First-principles data

Cs6Pb5InBr18 (100) (space group P-1) / r²SCAN+rVV10 (remark: perhaps lowered by a distortion) / surface formation energy 0.26 J m-2
LaCoNi4 (space group Cmmm), (110) surface / r2SCAN / surface formation energy 1.73 J m-2
Ho3GaS6 (space group Cmc21), (110) surface, ending in S over Ho / r2SCAN / surface formation energy 0.64 J m-2
Sr2GaNbO6 (100) (space group I4/m), 2 O termination above Sr2GaNbO2 / r2SCAN / surface formation energy 1.38 J m-2
Nb3Sb (210) (space group Pm-3n) / PBEsol / surface formation energy 2.30 J m-2
Ag4Bi2O5 (101) (space group Pnna) / r2SCAN / surface formation energy 0.32 J m-2
TaRuRhZn (100) (space group F-43m), half a plane of RuRh termination above TaZn / r2SCAN / surface formation energy 2.97 J m-2
HCoOCl (11-20) (space group P6_3mc), film thickness 6.6 Å / HSE06 / surface formation energy 0.27 J m-2